DFT results

## gallium fluoride (GaF$_{3}$) (No. 63)
r2SCAN results
volume of the conventional unit cell: 646.6 Å³
number of formula units Z: 12